Formula, Symmetry, Functional, Result
intermetallic Ba3Rh2In4, C2/m, r2SCAN, shear modulus μ 13.4 GPa; Young's modulus 35.8 GPa; Poisson's coefficient ν 0.34; crystal density 6.67 g/cm³; bulk modulus under hydrostatic loading 35.5 GPa; universal elastic anisotropy index 1.0
Na3LiBe2F8 (sodium lithium beryllium fluoride), P2_1/c, r2SCAN, shear modulus μ 19 GPa; Young's modulus 50 GPa
InZnIr2Co2Ti2, P-4m2, r2SCAN, shear modulus μ 73.3 GPa; Young's modulus 195 GPa; Poisson's coefficient ν 0.33; crystal density 11.4 g/cm³; bulk modulus under hydrostatic loading 191 GPa; universal elastic anisotropy index 1.3
ScVGe (scandium vanadium germanide), P4/nmm, r2SCAN, shear modulus μ 51.3 GPa; Young's modulus 135 GPa; Poisson's coefficient ν 0.31; crystal density 5.48 g/cm³; bulk modulus under hydrostatic loading 121 GPa; universal elastic anisotropy index 6.8
ordered Mg0.5Zn2.5Au2, C2/m, r2SCAN, shear modulus μ 22.6 GPa; Young's modulus 63.3 GPa; Poisson's coefficient ν 0.40; crystal density 11.8 g/cm³; bulk modulus under hydrostatic loading 106 GPa; universal elastic anisotropy index 3.4
ZrCrSbO6, P4_2nm, r2SCAN+U, shear modulus μ 104 GPa; Young's modulus 269 GPa; Poisson's coefficient ν 0.29; crystal density 5.78 g/cm³; bulk modulus under hydrostatic loading 211 GPa; universal elastic anisotropy index 1.5
PdCu6Zn, P-6m2, r2SCAN, shear modulus μ 51.2 GPa; Young's modulus 139 GPa; Poisson's coefficient ν 0.35; crystal density 9.43 g/cm³; bulk modulus under hydrostatic loading 159 GPa; universal elastic anisotropy index 0.35
intermetallic Sr2Pd3AgAl4, P-4m2, r2SCAN, shear modulus μ 20.7 GPa; Young's modulus 57.3 GPa; Poisson's coefficient ν 0.38; crystal density 5.75 g/cm³; bulk modulus under hydrostatic loading 81.1 GPa; universal elastic anisotropy index 1.4